Simulation summary

| crystal | space group | theory | result |
|---|---|---|---|
| Zr4Tl2AlN2 | R3m | r²SCAN | volume of the unit cell (hexagonal axes) 489.8 Å³; number of formula units Z 3; volume per atom 18.14 Å³ |
| Co₇Cu₃ | P3m1 | PET-OMat-S (machine-learned potential) | unit cell volume (Z = 1) 111.3 Å³ |